Computed values

At the r²SCAN level, La4CoNi in P21/m shows a cell volume V of 349.9 Å³ and a number of formula units Z of 2.

According to optB88-vdW, hexagonal zirconium(III) nitride (ZrN) in #194 has a cell volume V of 49.08 Å³, a number of formula units Z of 2 and a volume per atom of 12.27 Å³.

At the r²SCAN level, cubic Mo<sub>4</sub>Cr<sub>3</sub>WMn<sub>4</sub>Mg<sub>4</sub> in #215 (remark: doubtful) shows a cell volume V (16 atoms) of 252.0 Å³.

According to PBEsol, trigonal Co<sub>2</sub>AsO<sub>6</sub> in #162 has a cell volume V (9 atoms) of 77.70 Å³.

According to HSE06, rhombohedral lead scandium antimonate (Pb<sub>2</sub>ScSbO<sub>6</sub>) in #146 has a cell volume V (hexagonal axes) of 403.8 Å³ and a number of formula units Z of 3.

At the r²SCAN level, half-Heusler ScNiSb in F-43m shows a cell volume V of 225.2 Å³ and a number of atoms in the cell of 12.

According to PBE, hexagonal cesium trichlorocobaltate(II) (CsCoCl<sub>3</sub>) in #194 has a cell volume V of 281.1 Å³ and a number of atoms in the cell of 10.

According to r2SCAN+rVV10, tetragonal Tl<sub>2</sub>HgSiSe<sub>4</sub> in #121 has a cell volume V (Z = 2) of 428.3 Å³.

According to PBE, trigonal AlWCAs in #156 has a cell volume V of 65.20 Å³ and a number of atoms in the cell of 4.

At the PBEsol level, CaMg2Ag2 in I4/mmm shows a cell volume V of 227.6 Å³ and a number of atoms in the cell of 10.

At the r²SCAN level, cubic YNiRhSn in #216 shows a cell volume V (16 atoms) of 280.0 Å³.

At the optB88-vdW level, orthorhombic Rb<sub>4</sub>PdPtH<sub>4</sub> in #65 shows a cell volume V (20 atoms) of 463.1 Å³ and a volume per atom of 23.15 Å³.

At the r²SCAN level, orthorhombic TiFe in #65 shows a cell volume V of 266.4 Å³, a number of formula units Z of 10 and a volume per atom of 13.32 Å³.

At the r²SCAN level, monoclinic In<sub>4</sub>Al<sub>2</sub>NSbAs<sub>4</sub> in #6 shows a cell volume V (12 atoms) of 300.3 Å³.

According to r²SCAN, TiWN2 in P63/mmc has a cell volume V of 78.24 Å³ and a number of atoms in the cell of 8.

At the PBEsol level, columbium (Nb) shows a cell volume V (2 atoms) of 35.03 Å³.

At the PBEsol level, orthorhombic HfSnO<sub>4</sub> in #65 shows a cell volume V of 147.7 Å³ and a number of formula units Z of 2.

At the HSE06 level, tetragonal EuPd<sub>2</sub>Si<sub>2</sub> in #129 shows a cell volume V of 180.8 Å³ and a number of atoms in the cell of 10.

According to LDA, In4Ga2N3As3 in Cm has a cell volume V of 458.5 Å³, a number of formula units Z of 2 and a volume per atom of 19.10 Å³.

According to MACE-MPA-0 (machine-learned potential), hexagonal Ni<sub>6</sub>BPb<sub>2</sub> in #189 has a cell volume V (9 atoms) of 122.8 Å³.

At the PBEsol level, monoclinic Ru<sub>3</sub>Zn<sub>2</sub>Ge in #10 shows a cell volume V of 79.70 Å³, a number of formula units Z of 1 and a volume per atom of 13.28 Å³.

At the PBEsol level, rhombohedral MgLa<sub>2</sub>SiO<sub>6</sub> in #148 shows a cell volume V (hexagonal axes) of 328.3 Å³ and a number of atoms in the cell of 30.

At the r²SCAN level, orthorhombic MgRuSi in #62 shows a cell volume V (12 atoms) of 183.7 Å³.

According to SCAN+rVV10, cubic Rb<sub>2</sub>AgLuF<sub>6</sub> in #225 has a cell volume V of 719.5 Å³ and a number of atoms in the cell of 40.

According to PBE, trigonal Te<sub>2</sub>SeO<sub>9</sub> in #164 has a cell volume V (12 atoms) of 163.5 Å³ and a volume per atom of 13.62 Å³.

At the r²SCAN level, monoclinic Cu<sub>3</sub>As<sub>4</sub>O<sub>6</sub>F<sub>6</sub> in #8 shows a cell volume V (38 atoms) of 493.2 Å³.

According to r²SCAN, Mg5Ag2Sb4 in P-42m has a cell volume V of 293.7 Å³, a number of formula units Z of 1 and a volume per atom of 26.70 Å³.

At the SCAN level, cubic AcMnGa<sub>3</sub> in #221 shows a cell volume V of 105.6 Å³, a number of formula units Z of 1 and a volume per atom of 21.13 Å³.

According to PBEsol, cubic Sc<sub>2</sub>Ni<sub>6</sub>B in #225 has a cell volume V of 418.3 Å³, a number of formula units Z of 4 and a volume per atom of 11.62 Å³.

At the optPBE-vdW level, rhombohedral Ta<sub>4</sub>C<sub>3</sub>P in #166 shows a cell volume V (hexagonal axes, 24 atoms) of 302.6 Å³.

According to rSCAN, B2 CoGa has a cell volume V of 23.03 Å³ and a number of formula units Z of 1.

According to HISS, tetragonal Ni<sub>2</sub>AuGa in #123 has a cell volume V (4 atoms) of 51.16 Å³.